Simulation summary

formula  symmetry  method  remark  result
Mn4AsBr5  I41/a  r2SCAN+U+rVV10  -  volume of the conventional unit cell 1169 Å³; number of atoms in the cell 40
Sb2AsS2  C2/m  r2SCAN+rVV10  -  conventional cell volume (Z = 4) 491.2 Å³
Sc2InN3  P21/m  r²SCAN  -  unit cell volume 142.5 Å³; number of formula units Z 2
NaScTe2  I4/mcm  MACE-MPA-0 (machine-learned potential)  -  unit cell volume 500.5 Å³; number of formula units Z 4
Pd8Al  I4/mmm  GGA-PBEsol  -  volume of the unit cell (18 atoms) 258.8 Å³; volume per atom 14.38 Å³
CuMgInTe3  Cm  r²SCAN  -  unit-cell volume 377.5 Å³; number of formula units Z 2
L10 FeNi  -  MEAM (force field)  -  unit-cell volume 23.02 Å³; number of formula units Z 1
SnSi5Ge6  Pm  GFN1-xTB (tight binding)  -  volume of the unit cell 285.5 Å³; number of atoms in the cell 12
PrMo2Si2C  P4/mmm  GGA-PBE  -  cell volume 97.56 Å³; number of formula units Z 1
ordered Sn0.8Ge0.2  Imma  r²SCAN  -  conventional cell volume 654.2 Å³; number of atoms in the cell 20
Sr2ZrTiO6  P4/mcc  rigid-ion Morse (force field)  -  cell volume V 262.9 Å³; number of formula units Z 2
CuGeP2  I-42d  GGA-PBEsol  -  cell volume 293.9 Å³; number of atoms in the cell 16
Nb2WMo  Cmm2  MACE-MPA-0 (machine-learned potential)  -  unit cell volume 135.7 Å³; number of atoms in the cell 8
Na2Li2OI2  I4/mmm  PBEsol+D3  -  cell volume V 294.2 Å³; number of formula units Z 2
MgRh2In  Fm-3m  PBEsol+D3(BJ)-ATM  -  volume of the conventional unit cell (16 atoms) 239.8 Å³
BiSbS2Br2  Pmn21  PET-OMat-S+D3(BJ) (machine-learned potential)  -  cell volume 318.1 Å³; number of formula units Z 2
K2HgSiSe4  I-42m  DFT-LDA  -  volume of the unit cell 401.5 Å³; number of formula units Z 2; volume per atom 25.09 Å³
La2In3Ge3  Pmmm  r²SCAN  -  cell volume 195.5 Å³; number of formula units Z 1; volume per atom 24.44 Å³
Li4Zr3O8  C2/m  r2SCAN+rVV10  -  unit cell volume (Z = 2) 330.6 Å³
MgTi3Ir4  R-3m  SevenNet-0 (machine-learned potential)  -  volume of the conventional unit cell (hexagonal axes, 24 atoms) 368.7 Å³
GeSi3  R3m  GGA-PBEsol  -  conventional cell volume (hexagonal axes) 247.7 Å³; number of formula units Z 3
Ca2SmRh  P3m1  r²SCAN  -  conventional cell volume 134.7 Å³; number of atoms in the cell 4
Mn2CoO3  P-3m1  GGA-PBEsol  -  volume of the unit cell 57.98 Å³; number of atoms in the cell 6
Li4BaSrCaSi2N6  C2  r²SCAN  -  unit cell volume (Z = 2) 364.5 Å³
MnFeAs  F-43m  GGA-PBE  -  conventional cell volume 167.2 Å³; number of atoms in the cell 12; volume per atom 13.93 Å³
SrRu2Sn3  Cmcm  r²SCAN  -  unit-cell volume 535.9 Å³; number of atoms in the cell 24; volume per atom 22.33 Å³
MoSSe  Pmmn  r2SCAN+D3(BJ)  -  unit-cell volume (Z = 4) 231.0 Å³
BSiGeAs  P-4  GGA-PBEsol  -  unit cell volume (16 atoms) 270.9 Å³
Zn2HgS2Te  Imm2  GGA-PBEsol  -  volume of the conventional unit cell (12 atoms) 284.3 Å³; volume per atom 23.69 Å³
Ba4Cu3Ge20  Pm-3n  rev-vdW-DF2  -  unit cell volume 1233 Å³; number of atoms in the cell 54
HgCdC4N4S4  I-4  GGA-PBEsol  doubtful: two programs disagree under PBEsol  volume of the conventional unit cell 598.6 Å³; number of formula units Z 2
antipolar orthorhombic zirconium dioxide  -  PET-OMat-S (machine-learned potential)  -  unit-cell volume 276.0 Å³; number of formula units Z 8; volume per atom 11.50 Å³